Simulation summary

Boltzmann equation in PET-MAD, on a structure that the potential relaxed and DFT didn't predicts that ScLiBr4 in P2/m, no. 10 (temperature: 300) has a mean frequency-normalised phonon linewidth at room temperature from MLIP-based Boltzmann transport of 55.35 %.